CeMgInBr6 (P-31c) by r2SCAN+U shifted to the HSE06 gap → refractive index n (λ → ∞) 1.81, ion-clamped dielectric constant 3.26, n(589 nm) 1.85, long-wavelength birefringence 0.014, birefringence (λ = 589 nm) 0.014, Abbe value 29
monoclinic C4H20I8N2O4Sb2 (P2_1/c) by r2SCAN+rVV10 shifted to the HSE06 gap → refractive index n (λ → ∞) 2.27, ion-clamped dielectric constant 5.16, n(589 nm) 2.54, long-wavelength birefringence 0.040, birefringence (λ = 589 nm) 0.052, threshold energy for direct absorption of 1 per micrometer 2.64 eV
cubic silver(I) sulfate (Fd-3m) by r2SCAN shifted to the HSE06 gap → refractive index n (λ → ∞) 1.89, ion-clamped dielectric constant 3.58, n(589 nm) 1.93, Abbe value 35, threshold energy for direct absorption of 1 per micrometer 4.10 eV, calculated offset of the absorption onset above the band gap 1.26 eV; vs expt.: Ag2SO4 (Fddd): refractive index = 1.758
rhombohedral Rb6CaBr8 (R-3) by r2SCAN+rVV10 shifted to the HSE06 gap → refractive index n (λ → ∞) 1.65, ion-clamped dielectric constant 2.72, n(589 nm) 1.67, long-wavelength birefringence 0.001, birefringence (λ = 589 nm) 0.002, Abbe value 38
rhombohedral K3Sc3US8 (R-3m) by r2SCAN+rVV10 shifted to the HSE06 gap → refractive index n (λ → ∞) 2.20, ion-clamped dielectric constant 4.83, n(589 nm) 2.33, long-wavelength birefringence 0.206, birefringence (λ = 589 nm) 0.318, threshold energy for direct absorption of 1 per micrometer 2.41 eV
trigonal RbNaUCl6 (P-31c) by r2SCAN+U shifted to the HSE06 gap → refractive index n (λ → ∞) 1.60, ion-clamped dielectric constant 2.57, n(589 nm) 1.63, long-wavelength birefringence 0.008, birefringence (λ = 589 nm) 0.010, Abbe value 36
rhombohedral NdBr2F (R3m) by r2SCAN+rVV10 shifted to the HSE06 gap → refractive index n (λ → ∞) 1.90, ion-clamped dielectric constant 3.60, n(589 nm) 1.94, long-wavelength birefringence 0.011, birefringence (λ = 589 nm) 0.012, Abbe value 32
Rb2KAg3As2 (R-3m) by r2SCAN+rVV10 shifted to the HSE06 gap → refractive index n (λ → ∞) 2.70, ion-clamped dielectric constant 7.31, n(589 nm) 3.38, long-wavelength birefringence 0.063, birefringence (λ = 589 nm) 0.432, threshold energy for direct absorption of 1 per micrometer 1.93 eV
orthorhombic MgSnP14 (Pnma) by r2SCAN shifted to the HSE06 gap → refractive index n (λ → ∞) 2.97, ion-clamped dielectric constant 8.82, n(589 nm) 3.36, long-wavelength birefringence 0.353, birefringence (λ = 589 nm) 0.521, threshold energy for direct absorption of 1 per micrometer 2.28 eV
triclinic SbBO3 (P-1) by r2SCAN+rVV10 shifted to the HSE06 gap → refractive index n (λ → ∞) 1.96, ion-clamped dielectric constant 3.83, n(589 nm) 2.01, long-wavelength birefringence 0.151, birefringence (λ = 589 nm) 0.179, Abbe value 26
orthorhombic LiMgIrO4 (Imma) by r2SCAN shifted to the HSE06 gap → refractive index n (λ → ∞) 2.26, ion-clamped dielectric constant 5.12, n(589 nm) 2.54, long-wavelength birefringence 0.481, birefringence (λ = 589 nm) 0.748, threshold energy for direct absorption of 1 per micrometer 2.31 eV
Cs4RbCl5 (Immm) by r2SCAN+rVV10 shifted to the HSE06 gap → refractive index n (λ → ∞) 1.57, ion-clamped dielectric constant 2.47, n(589 nm) 1.59, long-wavelength birefringence 0.001, birefringence (λ = 589 nm) 0.001, Abbe value 49
monoclinic KSrB5O9 (P2_1/c) by r2SCAN shifted to the HSE06 gap → refractive index n (λ → ∞) 1.57, ion-clamped dielectric constant 2.46, n(589 nm) 1.58, long-wavelength birefringence 0.038, birefringence (λ = 589 nm) 0.039, Abbe value 81
monoclinic SrCaMnTiO6 (P2_1) by r2SCAN+U shifted to the HSE06 gap → refractive index n (λ → ∞) 2.34, ion-clamped dielectric constant 5.49, n(589 nm) 2.48, long-wavelength birefringence 0.007, birefringence (λ = 589 nm) 0.009, Abbe value 12
monoclinic RbSr2PuBr8 (P2/m) by r2SCAN+rVV10 shifted to the HSE06 gap → refractive index n (λ → ∞) 1.67, ion-clamped dielectric constant 2.78, n(589 nm) 1.69, long-wavelength birefringence 0.030, birefringence (λ = 589 nm) 0.032, Abbe value 44
rhombohedral SrCaU2O8 (R-3m) by r2SCAN shifted to the HSE06 gap → refractive index n (λ → ∞) 2.26, ion-clamped dielectric constant 5.10, n(589 nm) 2.36, long-wavelength birefringence 0.036, birefringence (λ = 589 nm) 0.097, Abbe value 15
trigonal SrZnVF6 (P312) by r2SCAN+U shifted to the HSE06 gap → refractive index n (λ → ∞) 1.47, ion-clamped dielectric constant 2.18, n(589 nm) 1.48, long-wavelength birefringence 0.007, birefringence (λ = 589 nm) 0.007, Abbe value 71
KCuFe(PO4)2 (P21/c) by r2SCAN+U shifted to the HSE06 gap → refractive index n (λ → ∞) 1.73, ion-clamped dielectric constant 2.98, n(589 nm) 1.76, long-wavelength birefringence 0.090, birefringence (λ = 589 nm) 0.104, Abbe value 28
RbIBr2 (P63/mmc) by r2SCAN+rVV10 shifted to the HSE06 gap → refractive index n (λ → ∞) 1.76, ion-clamped dielectric constant 3.10, n(589 nm) 1.85, long-wavelength birefringence 0.677, birefringence (λ = 589 nm) 0.840, threshold energy for direct absorption of 1 per micrometer 3.29 eV
rhombohedral Cs3K3MnCl8 (R-3m) by r2SCAN+U+rVV10 shifted to the HSE06 gap → refractive index n (λ → ∞) 1.57, ion-clamped dielectric constant 2.46, n(589 nm) 1.59, long-wavelength birefringence 0.010, birefringence (λ = 589 nm) 0.011, Abbe value 47
monoclinic CsAcTiS4 (P2_1/m) by r2SCAN+rVV10 shifted to the HSE06 gap → refractive index n (λ → ∞) 2.19, ion-clamped dielectric constant 4.81, n(589 nm) 2.31, long-wavelength birefringence 0.099, birefringence (λ = 589 nm) 0.125, Abbe value 13
triclinic C2H8Br3CuNO (P-1) by r2SCAN+rVV10 shifted to the HSE06 gap → refractive index n (λ → ∞) 1.85, ion-clamped dielectric constant 3.43, n(589 nm) 2.03, long-wavelength birefringence 0.301, birefringence (λ = 589 nm) 0.572, threshold energy for direct absorption of 1 per micrometer 2.25 eV
monoclinic SmYBr3 (C2/m) by r2SCAN+rVV10 shifted to the HSE06 gap → refractive index n (λ → ∞) 2.76, ion-clamped dielectric constant 7.59, n(589 nm) 2.39, long-wavelength birefringence 0.284, birefringence (λ = 589 nm) 0.713, threshold energy for direct absorption of 1 per micrometer 1.27 eV
orthorhombic BaTi4O6 (Pmm2) by r2SCAN+U shifted to the HSE06 gap → refractive index n (λ → ∞) 3.82, ion-clamped dielectric constant 14.6, n(589 nm) 2.41, long-wavelength birefringence 0.283, birefringence (λ = 589 nm) 0.635, threshold energy for direct absorption of 1 per micrometer 0.64 eV